Computed values

Crystal, Space group, Functional, Result
KCu3O4, "C2/m, no. 12", r2SCAN, conventional cell volume 255.7 Å³; number of formula units Z 2; volume per atom 15.98 Å³
Nb3Be2Si2, Immm, r2SCAN, conventional cell volume 190.1 Å³; number of formula units Z 2; volume per atom 13.58 Å³
MgCd3S2Se2, "R3m, no. 160", HSE06, "conventional cell volume (hexagonal axes, 24 atoms) 636.3 Å³; volume per atom 26.51 Å³"
Al4GeO8, "C2/m, no. 12", HSE06, conventional cell volume 256.4 Å³; number of formula units Z 2
half-Heusler TiCoSb, F-43m, r2SCAN, conventional cell volume (12 atoms) 200.5 Å³
InGaAl2B2As6, Pm, r2SCAN, conventional cell volume 244.6 Å³; number of atoms in the cell 12
cubic CaRuO3, Pm-3m, PET-OMat-S (machine-learned potential), conventional cell volume 60.02 Å³; number of atoms in the cell 5
Zr2NbC2N, "I4/mmm, no. 139", BEEF-vdW, conventional cell volume (Z = 2) 147.1 Å³